Computed values

According to DFT-PBE, monoclinic Li2Cu3F6 in C2/m, #12 (remark: another spin order may be lower) has a total magnetic moment of 1.00 μB per formula unit.